Simulation summary

* zinc orthoarsenite (Zn3As2O6) [P2_1/c, monoclinic]: r²SCAN hydrostatic bulk modulus 31.4 GPa